formula & symmetry & system & functional & result \\
\hline
MoTaW2 & P4mm & on the lattice of TiTaW2 & DFT-PBEsol & mean nearest-neighbour distance 2.746 Å; Mo-site bond length averaged over the 14 nearest neighbours 2.939 Å \\
CaO$_{2}$RuS & #123 & on the lattice of SrRuO2S & DFT-PBE & mean nearest-neighbour distance 2.249 Å; Ca-site bond length averaged over the 4 nearest neighbours 2.808 Å \\
(010)-oriented Si$_{4}$TaTi surface & #38 & 3.6 Å film & DFT-PBE & mean nearest-neighbour distance 2.474 Å; height difference between the highest and lowest nuclei in the film 3.365 Å; shortest interatomic distance d$_{min}$ 2.368 Å \\
InRu$_{2}$W & #225 & on the lattice of WRu2Al & DFT-PBEsol & mean nearest-neighbour distance 2.628 Å; In-site bond length averaged over the 8 nearest neighbours 2.628 Å \\
Ti2CSn MAX phase & P63/mmc & +2% uniaxial strain along [0001], other dimensions held & DFT-PBEsol & mean nearest-neighbour distance 2.340 Å; minimum first-shell coordination distance d$_{min}$ of Ti 2.128 Å; longest Ti bond length in the first coordination shell 2.128 Å \\
CaPd2P2 & I4/mmm & on the lattice of SrPd2P2 & DFT-PBEsol & mean nearest-neighbour distance 2.516 Å; Ca-site bond length averaged over the 16 nearest neighbours 3.192 Å \\
(11-20)-oriented MgNiO$_{2}$ surface & #166 & 4.5 Å film & DFT-PBEsol & mean nearest-neighbour distance 1.981 Å; height difference between the highest and lowest nuclei in the film 2.893 Å; shortest interatomic distance d$_{min}$ 1.926 Å \\
(0001)-oriented Ag$_{2}$Li surface & #164 & 20.5 Å film & DFT-PBE & mean nearest-neighbour distance 2.763 Å; height difference between the highest and lowest nuclei in the film 18.04 Å; shortest interatomic distance d$_{min}$ 2.744 Å \\
MgO$_{3}$Zn$_{2}$ & #119 & +4.5% uniaxial strain along [001], other dimensions held & DFT-PBEsol & mean nearest-neighbour distance 1.999 Å; minimum first-shell coordination distance d$_{min}$ of O 1.997 Å; longest O bond length in the first coordination shell 2.006 Å \\
Hf4NbN5 & I4/mmm & +4.5% biaxial strain in the (001) plane, other dimensions held & DFT-PBEsol & mean nearest-neighbour distance 2.226 Å; minimum first-shell coordination distance d$_{min}$ of N 2.177 Å; longest N bond length in the first coordination shell 2.336 Å \\
(11-20)-oriented anti-CdCl2-type CY$_{2}$ surface & - & 9.0 Å film & DFT-PBE & mean nearest-neighbour distance 2.341 Å; height difference between the highest and lowest nuclei in the film 7.145 Å; shortest interatomic distance d$_{min}$ 2.287 Å \\
TlBiSe2 & R-3m & (11-20) surface, 6.5 Å film & DFT-PBE & mean nearest-neighbour distance 2.994 Å; height difference between the highest and lowest nuclei in the film 4.463 Å; shortest interatomic distance d$_{min}$ 2.870 Å \\
CaPb$_{3}$ & #221 & on the lattice of LaPb3 & DFT-PBEsol & mean nearest-neighbour distance 3.451 Å; Ca-site bond length averaged over the 12 nearest neighbours 3.451 Å \\
MoW$_{6}$ & #148 & +4.5% biaxial strain in the (0001) plane, other dimensions held & DFT-r2SCAN & mean nearest-neighbour distance 2.742 Å; minimum first-shell coordination distance d$_{min}$ of W 2.742 Å; longest W bond length in the first coordination shell 2.862 Å \\
(110)-oriented GeSiW surface & #107 & 11.5 Å film & DFT-PBEsol & mean nearest-neighbour distance 2.554 Å; height difference between the highest and lowest nuclei in the film 9.559 Å; shortest interatomic distance d$_{min}$ 2.484 Å \\
CuO$_{2}$Sn & #99 & free-standing 2D crystal, 3 layers & PBE+D3(BJ) & mean nearest-neighbour distance 2.028 Å; vertical height h between the lowest and highest atoms 9.973 Å; average layer-to-layer distance 4.221 Å \\
beta-Li$_{3}$Sb & - & +3.6% shear strain between [001] and [110] & DFT-r2SCAN & mean nearest-neighbour distance 2.779 Å; minimum first-shell coordination distance d$_{min}$ of Sb 2.777 Å; longest Sb bond length in the first coordination shell 2.887 Å \\
AlCu$_{2}$Ru & #216 & on the lattice of NiCu2Al & DFT-PBEsol & mean nearest-neighbour distance 2.469 Å; Ru-site bond length averaged over the 8 nearest neighbours 2.469 Å \\
fluorite-type AuGa$_{2}$ & - & +3% uniaxial strain along [001], other dimensions held & DFT-PBEsol & mean nearest-neighbour distance 2.662 Å; minimum first-shell coordination distance d$_{min}$ of Ga 2.662 Å; longest Ga bond length in the first coordination shell 2.662 Å \\
AuORb$_{3}$ & #221 & on the lattice of K3AuO & DFT-r2SCAN & mean nearest-neighbour distance 2.831 Å; Rb-site bond length averaged over the 2 nearest neighbours 2.614 Å \\
monoclinic InO$_{4}$Ta & - & on the lattice of YTaO4 & DFT-PBEsol & mean nearest-neighbour distance 1.976 Å; In-site bond length averaged over the 8 nearest neighbours 2.407 Å \\
CTa & - & (110) surface slab, about 10 Å thick, with Zr for the outermost Ta & DFT-PBE & mean nearest-neighbour distance 2.199 Å; vertical height h between the lowest and highest atoms 7.902 Å; distance from a substituted site to the nearest host atom in the film 2.212 Å \\
BeTe & #216 & +2% uniaxial strain along [111], other dimensions held & DFT-PBEsol & mean nearest-neighbour distance 2.439 Å; minimum first-shell coordination distance d$_{min}$ of Te 2.439 Å; longest Te bond length in the first coordination shell 2.462 Å \\
tetragonal PbTiO3 & P4mm & +2.4% biaxial strain in the (001) plane, other dimensions held & DFT-PBEsol & mean nearest-neighbour distance 2.002 Å; minimum first-shell coordination distance d$_{min}$ of Pb 2.492 Å; longest Pb bond length in the first coordination shell 2.864 Å \\